Simulation summary

Calculations on lithium barium antimonide (LiBaSb) in F$\bar{4}$3m, #216 with r²SCAN yield a magnetic moment of 0.00 μB/formula unit.

Calculations on cesium thallium vanadium oxide (CsTlVO$_{3}$) in Cmcm, #63 with PBE+U (remark: another spin order may be lower) yield a magnetic moment of 1.00 μB/formula unit.

With PBE, we obtain for wurtzite AlSb a magnetic moment of 0.00 μB/formula unit.

Calculations on Al$_{6}$Si$_{4}$Sb in R$\bar{3}$c, #167 with r²SCAN yield a magnetic moment of 0.00 μB/formula unit.

With r2SCAN+U, we obtain for potassium tungsten technetium oxide (K$_{2}$WTcO$_{6}$) in Fm$\bar{3}$m, #225 a magnetic moment of 0.00 μB/formula unit.

Calculations on Mg$_{7}$Cd$_{8}$ZnTe$_{8}$Se$_{8}$ in P1, #1 with HSEsol yield a magnetic moment of 0.00 μB/formula unit.

With PBE, we obtain for Os7ZnB2 in P-3m1 a magnetic moment of 0.00 μB/formula unit.

With r²SCAN, we obtain for the Y-Co-Ag-Au compound Y$_{6}$Co$_{4}$AgAu in I4/mmm, #139 (remark: another spin order may be lower) a magnetic moment of 3.04 μB/formula unit.

Calculations on NaNH$_{2}$ in C2/m, #12 with r2SCAN+rVV10 yield a magnetic moment of 0.00 μB/formula unit.

With optB86b-vdW, we obtain for AuTe2Br in Cmcm, No. 63 a magnetic moment of 0.00 μB/formula unit.

Calculations on LiTaOsSn in F-43m with r²SCAN yield a magnetic moment of 0.00 μB/formula unit.

With LDA, we obtain for iron germanide (Fe$_{3}$Ge) in Pm$\bar{3}$m, #221 a magnetic moment of 6.42 μB/formula unit.

Calculations on hafnium vanadium sulfide (HfVS$_{4}$) in P2$_{1}$/c, #14 with PBEsol (remark: another spin order may be lower) yield a magnetic moment of 0.99 μB/formula unit.

Calculations on Hg2Pd2O7 in Fd-3m with r²SCAN yield a magnetic moment of 1.46 μB/formula unit.

Calculations on H$_{2}$PbNi$_{2}$As$_{2}$O$_{10}$ in C2/m, #12 with PBE (remark: not the ground state) yield a magnetic moment of 2.00 μB/formula unit.

With r2SCAN+U, we obtain for chromium vanadium oxide (CrVO$_{4}$) in C2/m, #12 a magnetic moment of 3.0 μB/formula unit.

With r²SCAN, we obtain for the Pt-Pd-Co-Ni compound Pt$_{5}$PdCo$_{5}$Ni in Cm, #8 (remark: another spin order may be lower) a magnetic moment of 13.60 μB/formula unit.

Calculations on potassium silver nickel oxide (KAgNiO$_{2}$) in Cccm, #66 with PBE+U yield a magnetic moment of 0.00 μB/formula unit.

Calculations on the Zr-Ti-Ga compound ZrTi$_{2}$Ga in Cmcm, #63 with r²SCAN yield a magnetic moment of 0.00 μB/formula unit.

With r²SCAN, we obtain for TiMnCo4Si2 in P4/nmm (remark: another spin order may be lower) a magnetic moment of 7.00 μB/formula unit.

Calculations on the Hf-Ni compound HfNi$_{3}$ in Pmmn, #59 with r2SCAN+rVV10 yield a magnetic moment of 0.00 μB/formula unit.

With PBEsol, we obtain for Co1 La2 O12 Pb1 Sr1 Te2 in No. 146 (remark: doubtful: two programs disagree under PBEsol; another spin order may be lower) a magnetic moment of 3.00 μB/formula unit.